Ta5Pt3 (Cmmm) by DFT (r2SCAN) -> conventional cell volume 267.8 Å³, number of formula units Z 2, volume per atom 16.74 Å³
HfZrIn intermetallic (P4/nmm) by rev-vdW-DF2 -> conventional cell volume (Z = 2) 138.8 Å³
Na<sub>2</sub>La<sub>2</sub>Th<sub>5</sub> intermetallic (P-3m1) by r2SCAN+rVV10 -> conventional cell volume (Z = 2) 595.6 Å³, volume per atom 33.09 Å³
MnNiRuSn intermetallic (F-43m) by DFT (r2SCAN) -> conventional cell volume (16 atoms) 232.5 Å³
ordered Sr<sub>0.25</sub>Ca<sub>0.75</sub>Au (P3m1) by hybrid DFT (HSE06) -> conventional cell volume 248.8 Å³, number of atoms in the cell 8
Pb4SeS3 (R-3m) by DFT (r2SCAN) -> conventional cell volume (hexagonal axes, 24 atoms) 656.4 Å³
pyrite-type ruthenium(IV) sulfide by MACE-MPA-0 (machine-learned potential) -> conventional cell volume 183.9 Å³, number of formula units Z 4
HfZrSnS<sub>6</sub> (hafnium zirconium tin sulfide) (R3) by DFT (LDA) -> conventional cell volume (hexagonal axes) 574.7 Å³, number of formula units Z 3